Calculated properties

PET-OMAD-S (machine-learned potential) gives ordered Ga₀.₅Al₀.₅BAs₂ (#38) a bulk modulus B0 of 92 GPa. r²SCAN+rVV10 predicts that CrPS4 (P-1) (at 600 K) has a median group speed of heat-carrying modes in the direction of poorest heat conduction of 1.1 km/s and a κ-weighted median phonon lifetime for transport along the least conductive direction of 7.4 ps. r²SCAN+rVV10 shifted to the HSE06 gap predicts that Rb₃USn₂S₆ (#12) has a RI (λ = 589 nm, ⊥ ab plane) of 2.45, an index of refraction at 589 nm along a principal axis tilted 24° from a of 3.18 and a n(589 nm) at 24° from the b axis of 3.21. the learned potential PET-MAD, at its own relaxed structure and not DFT's gives TaF₄ (#139) a volume after relaxation with a machine learning potential of 13.02 A^3/atom, a MLIP formation energy (MLIP-relaxed structures) of -3.142 eV atom⁻¹ and a machine-learned force field energy above the hull of competing phases at MLFF-optimised geometries of 196 meV/atom. HSE06 + spin-orbit coupling predicts that electrons in the conduction band of Hg₃TeSe₂ (#9) has a peak thermoelectric power factor per relaxation time at 300 K of 0.75 ×10¹⁰ W/(m K² s), a peak thermoelectric power factor per relaxation time at 600 K of 2.2 ×10¹⁰ W/(m K² s) and a peak thermoelectric power factor per relaxation time at 900 K of 4.3 ×10¹⁰ W/(m K² s). r²SCAN+U+rVV10 predicts that Mn₅CrO₁₂ (#12) (absolute temperature 300 K) has a median velocity of phonons carrying heat along the best-conducting direction of 4.5 km/s and a median lifetime of heat-carrying phonons along the direction of highest thermal conductivity of 10 ps. DFT (r2SCAN) predicts that Mg₃Cu₂Ga₉ (#71) has a copper 3d density of states at the Fermi energy per eV per copper atom of 0.096, a gallium 4s density of states at the Fermi energy per eV per gallium atom of 0.083 and a gallium 4p density of states at the Fermi energy per eV per gallium atom of 0.25. DFT (r2SCAN) predicts that ordered Co₂Si₀.₅Ge₀.₅ (#26) (constrained to the Ru₄SiGe lattice) has a D(E) averaged from about 0.4 eV below to about 0.4 eV above EF of 0.642 states/eV per atom, a spin polarisation near the Fermi level of -44.94 % and a maximum spin magnetic moment on a single atom of 1.670 Bohr magnetons. DFT (r2SCAN) predicts that Sr₂AlSi₃ (#44) has a resistivity–mean free path product along the worst axis of 31.1 ×10⁻¹⁶ Ω m². DFT (r2SCAN) predicts that Sr₂PdIn₈ (#123) has a DOS(EF) of 0.40 per eV per atom. DFT (r2SCAN) gives MnAlSi (Pnma) a B/G ratio of 1.23, a longitudinal sound velocity vL of 8.79 km/s, a transverse sound velocity of 5.48 km/s, an average sound velocity of 6.04 km/s, a characteristic Debye temperature Θ of 789 K and a minimum lattice thermal conductivity κ_min of 2.1 W/m·K. DFT (r2SCAN) gives PtAu₂ (#166) a ħω_p (intraband, unscreened) of 7.00 eV, a lowest unscreened intraband plasma energy over electric-field directions of 6.43 eV, a ħω of the lowest plasmon of 22.88 eV, a −ε1/ε2 at 633 nm of 0.65, a solar absorptance αs (opaque) of 30 % and a visible light transmittance of a 10 nm film of 27 %. r²SCAN+rVV10 gives a bilayer with In2Se3-tet on top of SnSe an areal binding energy of 16.32 meV Å⁻², a separation between the two sheets of 3.382 angstrom and an interface dipole barrier of -0.035 eV. hybrid DFT (HSE06) gives Ca₃MgV₁₂O₃₂ (#12) (remark: the magnetic order is undecided) a net spin moment of 0.08 μ_B/atom. DFT (r2SCAN) gives a (051)-oriented Au₃Ga₄Al₂ surface (#71) a surface energy of 0.91 J/m². DFT (r2SCAN) predicts that Y2CuGa3 (P3m1) has an intrinsic resistivity at 300 K of 32.0 μΩ cm. r²SCAN+rVV10 predicts that BaAgAuSb₂ (#119) has a barium 5d density of states at the Fermi energy per eV per barium atom of 0.26, a silver 4d density of states at the Fermi energy per eV per silver atom of 0.038, a gold 5d density of states at the Fermi energy per eV per gold atom of 0.064, an antimony 5s density of states at the Fermi energy per eV per antimony atom of 0.038 and an antimony 5p density of states at the Fermi energy per eV per antimony atom of 0.26. DFT (r2SCAN) gives CrNi₆Cu (#123) an imaginary part of the interband dielectric function at 0.5 eV of 98, an imaginary part of the interband dielectric function at 0.75 eV of 94, an imaginary part of the interband dielectric function at 1 eV of 60, an imaginary part of the interband dielectric function at 1.25 eV of 56, an imaginary part of the interband dielectric function at 1.5 eV of 51 and an imaginary part of the interband dielectric function at 2 eV of 29. r²SCAN+U gives FeVAsO₆ (#102) a basal-plane hole effective mass of 6.4 mₑ and a c-axis hole mass mh,c of 26 mₑ. HSE06 + spin-orbit coupling gives electrons in the conduction band of ScSbTe₃ (#62) a thermoelectric power (TEP) at 300 K with doping of 1e+18 per cubic centimetre of -508 μV K⁻¹, a thermoelectric power (TEP) at 300 K with doping of 1e+19 per cubic centimetre of -311 μV K⁻¹ and a thermoelectric power (TEP) at 300 K with doping of 1e+20 per cubic centimetre of -127 μV K⁻¹. r²SCAN+rVV10 predicts that Cs₄HfSe₄ (#121) has an electron DOS mass mde of 0.91 mₑ, a CB effective density of states at 300 K of 2.2e+19 cm⁻³, a gap to the next-higher conduction band of 0.30 eV, a hole effective mass of 3.1 mₑ, a mh* (DOS) of 4.8 mₑ and an effective density of states in the valence band at 300 K of 2.7e+20 cm⁻³. DFT (r2SCAN) gives a (001)-oriented Ca₂GaRuO₆ surface (#14) (terminated by 2 O, with GaRu beneath, from the bulk band edges) a surface electron affinity (EA) of 5.07 eV. DFT (r2SCAN) predicts that a (111)-oriented Heusler Cu₂MnSn surface (Sn-terminated, with Cu beneath) has an E_vac − EF of 4.79 eV. r²SCAN+rVV10 predicts that ordered LiI₀.₅Br₀.₅ (#156) has a volume per atom of 28.2 A^3/atom. BEEF-vdW predicts that AgAuPbO2 (C2/c) has a me* of 0.49 mₑ. r²SCAN+U shifted to the HSE06 gap gives Sr₃CrTi₂O₉ (#12) a calculated excess of the optical onset over the energy gap of 0.79 eV, a direct absorption onset at α = 10 μm⁻¹ of 3.42 eV, a direct absorption coefficient at 589 nm of 0.013 per μm and a theoretical maximum power conversion efficiency of a 0.5 μm thick solar cell from direct absorption of 7.7 %. DFT (r2SCAN) gives Sc₆ZnGa₅ (#65) an occupation n_3d per Sc atom of 2.0, an EF-referenced center of mass of the occupied Sc 3d partial DOS of -1.91 eV, an occupation n_3d per Zn atom of 9.9, an EF-referenced center of mass of the occupied Zn 3d partial DOS of -7.55 eV, an occupation n_4s per Ga atom of 1.2 and an EF-referenced center of mass of the occupied Ga 4s partial DOS of -6.75 eV. hybrid DFT (HSE06) predicts that EuMnOS (#186) has a calculated smallest direct band-gap energy Eg,dir of 1.73 eV. DFT (r2SCAN) predicts that Zr₃Bi (#11) has a DOS(EF) of 0.83 per eV per atom. DFT (r2SCAN) gives MgPt₂In (#139) (under biaxial strain of -1.5% in the (001) plane) a frequency of the lowest Γ-point optical mode (negative values denote imaginary frequencies) of 84.13 cm^-1. DFT (r2SCAN) predicts that RuZn₂Al (#71) has a DOS(EF) of 0.15 per eV per atom. DFT (r2SCAN) gives BaAl₅ (#191) a volume per atom of 21.8 A^3/atom.